Task: estimate the LDA result for Laves phase Bi2Cs (Fd-3m).
Answer: unit cell volume 876.6 Å³ and number of formula units Z 8

Task: estimate the r²SCAN result for orthorhombic AgRa2O3 (Immm).
Answer: unit cell volume 235.3 Å³, number of formula units Z 2 and volume per atom 19.61 Å³

Q: What does PBEsol give for Ba2Sr3Ca4 (C2/m)?
A: The unit cell volume is 867.5 Å³, the number of atoms in the cell is 18 and the volume per atom is 48.20 Å³.

Task: estimate the r²SCAN result for ZrTiCr2Fe2 (Cm).
Answer: unit-cell volume 342.5 Å³ and number of atoms in the cell 24